{"compound": "CaAu3Al3", "space_group": "P21/m", "method": "DFT-r2SCAN", "energy above hull [meV/atom]": 73, "cohesive energy [eV/atom]": 3.87, "states at Fermi level [per eV per atom]": 0.36, "unenhanced Sommerfeld coefficient [mJ/(mol K²)]": 5.95, "density [g/cm³]": 8.80, "formation energy with spin-orbit coupling [eV/atom]": -0.592}
{"compound": "Y2Fe2CP2", "space_group": "C2/m", "method": "DFT-r2SCAN", "energy above hull [meV/atom]": 176, "cohesive energy [eV/atom]": 5.46, "states at Fermi level [per eV per atom]": 0.49, "unenhanced Sommerfeld coefficient [mJ/(mol K²)]": 8.12, "density [g/cm³]": 5.62}
{"compound": "Hf3O", "space_group": "R-3c", "method": "DFT-r2SCAN", "energy above hull [meV/atom]": 6, "cohesive energy [eV/atom]": 6.94, "states at Fermi level [per eV per atom]": 0.25, "unenhanced Sommerfeld coefficient [mJ/(mol K²)]": 2.36, "density [g/cm³]": 13.36, "formation energy with spin-orbit coupling [eV/atom]": -1.457}
{"compound": "PbHgNa2", "space_group": "Cmcm", "method": "DFT-r2SCAN", "energy above hull [meV/atom]": 24, "cohesive energy [eV/atom]": 1.60, "states at Fermi level [per eV per atom]": 0.22, "unenhanced Sommerfeld coefficient [mJ/(mol K²)]": 2.04, "density [g/cm³]": 6.55, "formation energy with spin-orbit coupling [eV/atom]": -0.277}
{"compound": "Al2Ni2Si", "space_group": "Pmmn", "method": "DFT-r2SCAN", "energy above hull [meV/atom]": 57, "cohesive energy [eV/atom]": 4.78, "states at Fermi level [per eV per atom]": 0.30, "unenhanced Sommerfeld coefficient [mJ/(mol K²)]": 3.50, "density [g/cm³]": 5.09}
{"compound": "AuZrHf2", "space_group": "P4/mmm", "method": "DFT-r2SCAN", "energy above hull [meV/atom]": 62, "cohesive energy [eV/atom]": 5.75, "states at Fermi level [per eV per atom]": 0.71, "unenhanced Sommerfeld coefficient [mJ/(mol K²)]": 6.68, "density [g/cm³]": 12.76, "formation energy with spin-orbit coupling [eV/atom]": -0.309}
{"compound": "PuTl2RbCl8", "space_group": "P2/m", "method": "r2SCAN+rVV10", "energy above hull [meV/atom]": 108, "cohesive energy [eV/atom]": 3.32, "states at Fermi level [per eV per atom]": 0.08, "unenhanced Sommerfeld coefficient [mJ/(mol K²)]": 2.3, "density [g/cm³]": 4.59, "formation energy with spin-orbit coupling [eV/atom]": -1.664}
{"compound": "Ga2HfGe", "space_group": "I4/mmm", "method": "DFT-r2SCAN", "energy above hull [meV/atom]": 98, "cohesive energy [eV/atom]": 4.28, "states at Fermi level [per eV per atom]": 0.57, "unenhanced Sommerfeld coefficient [mJ/(mol K²)]": 5.36, "density [g/cm³]": 9.50, "formation energy with spin-orbit coupling [eV/atom]": -0.301}
{"compound": "AlAg2Ca8", "space_group": "C2/m", "method": "DFT-r2SCAN", "energy above hull [meV/atom]": 72, "cohesive energy [eV/atom]": 2.48, "states at Fermi level [per eV per atom]": 0.60, "unenhanced Sommerfeld coefficient [mJ/(mol K²)]": 15.6, "density [g/cm³]": 2.57}
{"compound": "Al4Ag4Mg3", "space_group": "Immm", "method": "DFT-r2SCAN", "energy above hull [meV/atom]": 98, "cohesive energy [eV/atom]": 2.86, "states at Fermi level [per eV per atom]": 0.26, "unenhanced Sommerfeld coefficient [mJ/(mol K²)]": 6.8, "density [g/cm³]": 4.88}
{"compound": "Ti2CeBaO5", "space_group": "P4/mmm", "method": "r2SCAN+U", "energy above hull [meV/atom]": 31, "states at Fermi level [per eV per atom]": 0.28, "unenhanced Sommerfeld coefficient [mJ/(mol K²)]": 5.85, "density [g/cm³]": 6.22}
{"compound": "Ag2Au8Ga", "space_group": "C2/m", "method": "DFT-r2SCAN", "energy above hull [meV/atom]": 32, "cohesive energy [eV/atom]": 3.32, "states at Fermi level [per eV per atom]": 0.27, "unenhanced Sommerfeld coefficient [mJ/(mol K²)]": 6.9, "density [g/cm³]": 16.19, "formation energy with spin-orbit coupling [eV/atom]": -0.052}
{"compound": "Sc5As4Se", "space_group": "Immm", "method": "DFT-r2SCAN", "energy above hull [meV/atom]": 3, "cohesive energy [eV/atom]": 5.10, "states at Fermi level [per eV per atom]": 0.20, "unenhanced Sommerfeld coefficient [mJ/(mol K²)]": 4.8, "density [g/cm³]": 4.89}
{"compound": "Cu4Ni4Sr3", "space_group": "I-43m", "method": "DFT-r2SCAN", "energy above hull [meV/atom]": 46, "cohesive energy [eV/atom]": 3.60, "states at Fermi level [per eV per atom]": 0.16, "unenhanced Sommerfeld coefficient [mJ/(mol K²)]": 4.2, "density [g/cm³]": 6.19}
{"compound": "Nb3CS3", "space_group": "P2_1/m", "method": "DFT-r2SCAN", "energy above hull [meV/atom]": 49, "cohesive energy [eV/atom]": 6.20, "states at Fermi level [per eV per atom]": 0.30, "unenhanced Sommerfeld coefficient [mJ/(mol K²)]": 5.04, "density [g/cm³]": 5.61}
{"compound": "SnIn3La4", "space_group": "Pmm2", "method": "DFT-r2SCAN", "energy above hull [meV/atom]": 16, "cohesive energy [eV/atom]": 4.00, "states at Fermi level [per eV per atom]": 0.61, "unenhanced Sommerfeld coefficient [mJ/(mol K²)]": 11.52, "density [g/cm³]": 6.41, "formation energy with spin-orbit coupling [eV/atom]": -0.734}
{"compound": "Al2Ga2MgBa", "space_group": "P-3m1", "method": "DFT-r2SCAN", "energy above hull [meV/atom]": 67, "cohesive energy [eV/atom]": 3.07, "states at Fermi level [per eV per atom]": 0.49, "unenhanced Sommerfeld coefficient [mJ/(mol K²)]": 6.90, "density [g/cm³]": 4.24}
{"compound": "AgRh2Hf2", "space_group": "P4/mbm", "method": "DFT-r2SCAN", "energy above hull [meV/atom]": 111, "cohesive energy [eV/atom]": 5.94, "states at Fermi level [per eV per atom]": 0.66, "unenhanced Sommerfeld coefficient [mJ/(mol K²)]": 7.75, "density [g/cm³]": 12.5, "formation energy with spin-orbit coupling [eV/atom]": -0.650}
{"compound": "PtRuSc2", "space_group": "P4/mmm", "method": "DFT-r2SCAN", "energy above hull [meV/atom]": 11, "cohesive energy [eV/atom]": 6.04, "states at Fermi level [per eV per atom]": 0.25, "unenhanced Sommerfeld coefficient [mJ/(mol K²)]": 2.32, "density [g/cm³]": 9.52, "formation energy with spin-orbit coupling [eV/atom]": -1.020}
{"compound": "Ag5InSn", "space_group": "C2/c", "method": "DFT-r2SCAN", "energy above hull [meV/atom]": 42, "cohesive energy [eV/atom]": 2.85, "states at Fermi level [per eV per atom]": 0.27, "unenhanced Sommerfeld coefficient [mJ/(mol K²)]": 4.41, "density [g/cm³]": 9.54, "formation energy with spin-orbit coupling [eV/atom]": 0.008}
{"compound": "Rh4HfSc5", "space_group": "P4/mmm", "method": "DFT-r2SCAN", "energy above hull [meV/atom]": 39, "cohesive energy [eV/atom]": 5.65, "states at Fermi level [per eV per atom]": 0.53, "unenhanced Sommerfeld coefficient [mJ/(mol K²)]": 12.5, "density [g/cm³]": 7.58, "formation energy with spin-orbit coupling [eV/atom]": -0.825}
{"compound": "Al2AuMg8", "space_group": "Immm", "method": "DFT-r2SCAN", "energy above hull [meV/atom]": 45, "cohesive energy [eV/atom]": 2.33, "states at Fermi level [per eV per atom]": 0.33, "unenhanced Sommerfeld coefficient [mJ/(mol K²)]": 8.5, "density [g/cm³]": 3.27, "formation energy with spin-orbit coupling [eV/atom]": -0.127}
{"compound": "Al12PtMg16", "space_group": "Cm", "method": "DFT-r2SCAN", "energy above hull [meV/atom]": 27, "cohesive energy [eV/atom]": 2.73, "states at Fermi level [per eV per atom]": 0.33, "unenhanced Sommerfeld coefficient [mJ/(mol K²)]": 22.9, "density [g/cm³]": 2.69, "formation energy with spin-orbit coupling [eV/atom]": -0.097}
{"compound": "CuCoLa2", "space_group": "P4/mmm", "method": "DFT-r2SCAN", "energy above hull [meV/atom]": 84, "cohesive energy [eV/atom]": 4.15, "states at Fermi level [per eV per atom]": 0.79, "unenhanced Sommerfeld coefficient [mJ/(mol K²)]": 7.40, "density [g/cm³]": 7.06}
{"compound": "Ni15TaGe4", "space_group": "P4/mmm", "method": "DFT-r2SCAN", "energy above hull [meV/atom]": 0.0, "cohesive energy [eV/atom]": 4.93, "states at Fermi level [per eV per atom]": 0.21, "unenhanced Sommerfeld coefficient [mJ/(mol K²)]": 10.0, "density [g/cm³]": 10, "formation energy with spin-orbit coupling [eV/atom]": -0.266}
{"compound": "Y7Rh2S2", "space_group": "Imm2", "method": "DFT-r2SCAN", "energy above hull [meV/atom]": 65, "cohesive energy [eV/atom]": 5.28, "states at Fermi level [per eV per atom]": 0.56, "unenhanced Sommerfeld coefficient [mJ/(mol K²)]": 14.5, "density [g/cm³]": 5.59}
{"compound": "Cu4YAs2", "space_group": "P4_2/mnm", "method": "DFT-r2SCAN", "energy above hull [meV/atom]": 49, "cohesive energy [eV/atom]": 4.12, "states at Fermi level [per eV per atom]": 0.27, "unenhanced Sommerfeld coefficient [mJ/(mol K²)]": 4.41, "density [g/cm³]": 7.65}
{"compound": "MnPd4Sn", "space_group": "C2/m", "method": "DFT-r2SCAN", "energy above hull [meV/atom]": 57, "cohesive energy [eV/atom]": 4.27, "states at Fermi level [per eV per atom]": 0.33, "unenhanced Sommerfeld coefficient [mJ/(mol K²)]": 4.62, "density [g/cm³]": 10.56, "formation energy with spin-orbit coupling [eV/atom]": -0.452}
{"compound": "Zn4PdCa5", "space_group": "P4/mmm", "method": "DFT-r2SCAN", "energy above hull [meV/atom]": 50, "cohesive energy [eV/atom]": 2.35, "states at Fermi level [per eV per atom]": 0.50, "unenhanced Sommerfeld coefficient [mJ/(mol K²)]": 11.8, "density [g/cm³]": 3.98}
{"compound": "Bi2AgGeTe4", "space_group": "P2/m", "method": "r2SCAN+rVV10", "energy above hull [meV/atom]": 98, "cohesive energy [eV/atom]": 2.89, "states at Fermi level [per eV per atom]": 0.56, "unenhanced Sommerfeld coefficient [mJ/(mol K²)]": 10.48, "density [g/cm³]": 7.89, "formation energy with spin-orbit coupling [eV/atom]": -0.081}
{"compound": "RhPt6Sb", "space_group": "P4/mmm", "method": "DFT-r2SCAN", "energy above hull [meV/atom]": 93, "cohesive energy [eV/atom]": 5.31, "states at Fermi level [per eV per atom]": 1.01, "unenhanced Sommerfeld coefficient [mJ/(mol K²)]": 18.96, "density [g/cm³]": 18.31, "formation energy with spin-orbit coupling [eV/atom]": -0.034}
{"compound": "NiMnZr", "space_group": "Amm2", "method": "DFT-r2SCAN", "energy above hull [meV/atom]": 29, "cohesive energy [eV/atom]": 4.82, "states at Fermi level [per eV per atom]": 0.61, "unenhanced Sommerfeld coefficient [mJ/(mol K²)]": 4.32, "density [g/cm³]": 7.45}